At the r²SCAN level, TlYSe4 (space group P4/nbm) shows a unit cell volume of 325.1 Å³ and a number of atoms in the cell of 12.
At the r²SCAN level, PtGeTe (space group P2$_{1}$3, No. 198) shows a unit cell volume (12 atoms) of 249.6 Å³ and a volume per atom of 20.80 Å³.